Simulation summary

We ran r²SCAN on SbO2F (C2/c, #15) and found that its lattice vibrational entropy at 50 K is 3.6 J/(mol K), its lattice vibrational entropy at 100 K is 16.8 J/(mol K), its lattice vibrational entropy at 200 K is 48.4 J/(mol K), its lattice vibrational entropy at 298 K is 76.0 J/(mol K), its lattice vibrational entropy at 600 K is 135.2 J/(mol K) and its lattice vibrational entropy at 1000 K is 183.6 J/(mol K).

We ran r²SCAN on La2Pt2O7 (Fd-3m) and found that its lattice vibrational entropy at 50 K is 18 J/(mol K), its lattice vibrational entropy at 100 K is 60 J/(mol K), its lattice vibrational entropy at 200 K is 151 J/(mol K), its lattice vibrational entropy at 298 K is 228 J/(mol K), its lattice vibrational entropy at 600 K is 395 J/(mol K) and its lattice vibrational entropy at 1000 K is 529 J/(mol K).

When VRh2Zn (Pmmm) is calculated with r²SCAN, the E above hull is 6 meV/atom, the atomization energy per atom is 4.76 eV atom⁻¹, the D(EF) is 0.45 per eV per atom, the Sommerfeld parameter γ from the bare DOS at EF is 4.20 mJ/(mol K²) and the mass density is 9.95 g/cm3.

We ran r²SCAN on Pt2AlO6 (Pnnm) and found that its E above hull is 60 meV/atom, its atomization energy per atom is 4.83 eV atom⁻¹, its D(EF) is 0.41 per eV per atom, its Sommerfeld parameter γ from the bare DOS at EF is 8.73 mJ/(mol K²), its mass density is 9.11 g/cm3 and its ΔHf (incl. SOC) is -1.301 eV atom⁻¹.

When Ru2RhNi2Ga5 (R-3m, #166) is calculated with PBEsol+DMFT, the coefficient of the T-linear term in the electronic heat capacity is 10.13 mJ/(mol K²).

When NbFe4Pt (F-43m) is calculated with r²SCAN, the E above hull is 48 meV/atom, the atomization energy per atom is 5.32 eV atom⁻¹, the D(EF) is 0.35 per eV per atom, the Sommerfeld parameter γ from the bare DOS at EF is 4.98 mJ/(mol K²), the mass density is 10.78 g/cm3 and the ΔHf (incl. SOC) is -0.188 eV atom⁻¹.

We ran PBEsol+DMFT on Cr4Cu2CN (Pmm2, #25) (+1.5% strain along the [001] axis, no transverse cell relaxation) (remark: doubtful: differences from other cells or methods may come from unequal k-meshes, smearings or other settings) and found that its coefficient of the T-linear term in the electronic heat capacity is 27.560 mJ/(mol K²).

When Cu2ZrP2 (P-3m1, #164) is calculated with PBEsol, the minimum optical phonon frequency ω_min at the Γ point (imaginary modes negative) is 108.6 cm^-1, the directionally averaged linear coefficient of thermal expansion (CTE) at 300 K is 10.44 10⁻⁶/K, the Grüneisen coefficient at a temperature of 300 K is 1.830, the constant-pressure heat capacity (Cp) at 300 K is 114.55 J/(mol K) and the S at 298.15 K is 144.10 J/(mol K).

We ran r2SCAN+rVV10 on RhOF (Pmmn, #59) and found that its CV at 50 K is 6.3 J/(mol K), its CV at 100 K is 19.5 J/(mol K), its CV at 200 K is 42.6 J/(mol K), its CV at 298 K is 55.8 J/(mol K), its CV at 600 K is 69.0 J/(mol K) and its CV at 1000 K is 72.6 J/(mol K).

When WMoTe2S2 (P-6m2, #187) is calculated with r2SCAN+rVV10, the E above hull is 90 meV/atom, the atomization energy per atom is 4.78 eV atom⁻¹, the D(EF) is 0.06 per eV per atom, the Sommerfeld parameter γ from the bare DOS at EF is 0.84 mJ/(mol K²), the mass density is 7.70 g/cm3 and the ΔHf (incl. SOC) is -0.504 eV atom⁻¹.

We ran r2SCAN+U on NiCrO4 (Cmcm, #63) and found that its CV at 50 K is 12.0 J/(mol K), its CV at 100 K is 42.6 J/(mol K), its CV at 200 K is 85.2 J/(mol K), its CV at 298 K is 106.8 J/(mol K), its CV at 600 K is 134.4 J/(mol K) and its CV at 1000 K is 143.4 J/(mol K).

We ran r2SCAN+rVV10 on SrCaIrAl (R3m, #160) and found that its E above hull is 69 meV/atom, its atomization energy per atom is 4.34 eV atom⁻¹, its D(EF) is 0.59 per eV per atom, its Sommerfeld parameter γ from the bare DOS at EF is 5.60 mJ/(mol K²), its mass density is 4.75 g/cm3 and its ΔHf (incl. SOC) is -0.449 eV atom⁻¹.

When PdSnTe (P213, #198) is calculated with r²SCAN, the E above hull is 30 meV/atom, the atomization energy per atom is 3.63 eV atom⁻¹, the D(EF) is 0.25 per eV per atom, the Sommerfeld parameter γ from the bare DOS at EF is 1.80 mJ/(mol K²), the mass density is 8.26 g/cm3 and the ΔHf (incl. SOC) is -0.411 eV atom⁻¹.

We ran r2SCAN+U on AgNiF6 (P21/c) and found that its CV at 50 K is 28.0 J/(mol K), its CV at 100 K is 78.4 J/(mol K), its CV at 200 K is 140.8 J/(mol K), its CV at 298 K is 168.0 J/(mol K), its CV at 600 K is 190.4 J/(mol K) and its CV at 1000 K is 196.0 J/(mol K).

When luzonite-type In0.25Ga0.75P is calculated with r²SCAN, the lattice vibrational entropy at 50 K is 5.0 J/(mol K), the lattice vibrational entropy at 100 K is 16.4 J/(mol K), the lattice vibrational entropy at 200 K is 37.8 J/(mol K), the lattice vibrational entropy at 298 K is 54.4 J/(mol K), the lattice vibrational entropy at 600 K is 86.8 J/(mol K) and the lattice vibrational entropy at 1000 K is 111.8 J/(mol K).

We ran r²SCAN on Ba2Pt3InGa4 (P-4m2, #115) and found that its E above hull is 62 meV/atom, its atomization energy per atom is 4.25 eV atom⁻¹, its D(EF) is 0.58 per eV per atom, its Sommerfeld parameter γ from the bare DOS at EF is 13.6 mJ/(mol K²), its mass density is 9.48 g/cm3 and its ΔHf (incl. SOC) is -0.744 eV atom⁻¹.

We ran r2SCAN+rVV10 on rhombohedral Sb and found that its CV at 50 K is 13.1 J/(mol K), its CV at 100 K is 20.6 J/(mol K), its CV at 200 K is 23.7 J/(mol K), its CV at 298 K is 24.4 J/(mol K), its CV at 600 K is 24.8 J/(mol K) and its CV at 1000 K is 24.9 J/(mol K). Measurements on it find a heat capacity of 25.5 J/(mol K) (normal conditions).

When RuRh4Al5 (P4/mmm) is calculated with r²SCAN, the E above hull is 16 meV/atom, the atomization energy per atom is 5.71 eV atom⁻¹, the D(EF) is 0.23 per eV per atom, the Sommerfeld parameter γ from the bare DOS at EF is 5.4 mJ/(mol K²) and the mass density is 8.15 g/cm3.

When pyrite-type SiN2 is calculated with harmonic phonons in HSE06 (as a correction to r2SCAN's), the high-to-low edge ratio of the lowest-lying vibrational band gap with the HSE06 hybrid functional (1 for a gapless spectrum) is 1.15, the zero-point vibrational energy calculated with HSE06 is 127.6 meV/atom, the phonon entropy at 298 K calculated with the HSE06 hybrid functional is 16.8 J/(mol K) and the heat capacity at 298 K in the harmonic approximation (HSE06) is 33.9 J/(mol K).

When Y3Ir2Si (Pnma, #62) is calculated with r²SCAN, the E above hull is 85 meV/atom, the atomization energy per atom is 6.11 eV atom⁻¹, the D(EF) is 0.71 per eV per atom, the Sommerfeld parameter γ from the bare DOS at EF is 9.96 mJ/(mol K²), the mass density is 8.37 g/cm3 and the ΔHf (incl. SOC) is -0.886 eV atom⁻¹.

When K2Sb(CO3)(PO4) (P21/m, #11) is calculated with r²SCAN, the lattice vibrational entropy at 50 K is 32 J/(mol K), the lattice vibrational entropy at 100 K is 91 J/(mol K), the lattice vibrational entropy at 200 K is 192 J/(mol K), the lattice vibrational entropy at 298 K is 268 J/(mol K), the lattice vibrational entropy at 600 K is 433 J/(mol K) and the lattice vibrational entropy at 1000 K is 572 J/(mol K).

We ran PBEsol+DMFT on Nb (Fddd, #70) and found that its coefficient of the T-linear term in the electronic heat capacity is 2.924 mJ/(mol K²). When Nb (bcc, Im-3m) is measured, the Sommerfeld coefficient is 7.53 mJ/(mol K²).

We ran r²SCAN on La2RuIr3Si4 (P-4m2, #115) and found that its E above hull is 37 meV/atom, its atomization energy per atom is 6.48 eV atom⁻¹, its D(EF) is 0.49 per eV per atom, its Sommerfeld parameter γ from the bare DOS at EF is 11.6 mJ/(mol K²), its mass density is 10.07 g/cm3 and its ΔHf (incl. SOC) is -1.055 eV atom⁻¹.

When ordered Ba2Sb0.5P0.5 (P4/mmm, #123) is calculated with r2SCAN+rVV10, the E above hull is 52 meV/atom, the atomization energy per atom is 3.60 eV atom⁻¹, the D(EF) is 0.49 per eV per atom, the Sommerfeld parameter γ from the bare DOS at EF is 3.48 mJ/(mol K²), the mass density is 4.72 g/cm3 and the ΔHf (incl. SOC) is -1.056 eV atom⁻¹.